DFT results

When LuCoSn in Pnma is calculated with r2SCAN, the average Bader volume of Lu is 15.7 Å3, the average Bader volume of Co is 17.4 Å3 and the average Bader volume of Sn is 26.4 Å3.

We ran HSE06 on Pb_{Zr} in ZrO2 glass (remark: this method missed its lab check; a learned potential made the glass) and found that its site-to-site standard deviation of the vertical transition level (0 → -1) relative to the valence band maximum is 0.27 eV, its site-to-site standard deviation of the vertical transition level (-1 → 0) relative to the valence band maximum is 0.26 eV, its site-to-site standard deviation of the vertical transition level (-1 → -2) relative to the valence band maximum is 0.26 eV and its site-to-site standard deviation of the vertical transition level (-2 → -1) relative to the valence band maximum is 0.13 eV.

When VTi3Mg4N8 in R-3m (double counting: fixed, bands: pbesol, kelvin: 600) is calculated with PBEsol+DMFT at 600 K with a fixed double counting, paramagnetic, the paramagnetic DMFT band gap is 0.0 eV, the m*/m_band (DMFT) is 1.47, the Sommerfeld coefficient γ per formula unit from DMFT is 16.4 mJ/(mol K²), the DMFT long-time local moment along one axis in the paramagnetic state, maximum over sites is 0.55 μ_B and the largest instantaneous local magnetic moment along one axis from DMFT is 1.68 μ_B.

We ran HSE06 on a (11-20) slab of In4CdP4S in R3m (outermost layer In4CdP4S, subsurface In4CdP4S, from the bulk band edges) and found that its surface electron affinity (EA) is 4.3 eV.

When RhLuO3 perovskite is calculated with HSE06, the mean atomic volume is 11 A^3/atom.

We ran r2SCAN+rVV10 on Al7GaSb8 in F-43m and found that its shear elastic modulus is 32 GPa and its E-modulus is 82 GPa.

We ran PBEsol on PtTiSSe3 in P3m1 (remark: doubtful: it includes the strain energy of another functional's geometry) and found that its heat of formation is -0.8 eV per atom.

We ran HSE12s+SOC on ZrCoAl5 in P4/mmm and found that its calculated electronic band gap is 0.0 eV.

We ran r2SCAN on Cu2SnP2 in P-3m1 (remark: metallic, and in good metals electrons carry most of the heat) and found that its Pugh's ratio B/G is 2.54, its longitudinal sound velocity v_L is 4.78 km/s, its transverse sound velocity is 2.43 km/s, its mean sound velocity v_m is 2.72 km/s, its Debye temp. is 317 K and its minimum lattice thermal conductivity κ_min is 0.82 W/(m·K).

We ran r2SCAN on Zr2BiBa3O9 in P-3m1 and found that its electric field gradient V_zz at Bi is -0.97 ×10²¹ V/m², its η of the EFG at Bi is 0.00, its abs(C_Q) for Bi is 9.86 MHz, its highest Bi NQR frequency is 1.64 MHz, its electric field gradient V_zz at Zr is 0.46 ×10²¹ V/m² and its η of the EFG at Zr is 0.00.

We ran r2SCAN with HSE06 band edges on Sn vacancy in SrSnO3 in Cmcm and found that its (3-/4-) defect level above the top of the valence band is 2.90 eV and its (3-/4-) defect level below the bottom of the conduction band is 1.23 eV.

We ran r2SCAN+rVV10 on TaSb3S8 in R-3m and found that its ⟨q_Bader⟩(Ta) is 2.11 e, its ⟨q_Bader⟩(Sb) is 1.45 e and its ⟨q_Bader⟩(S) is -0.81 e.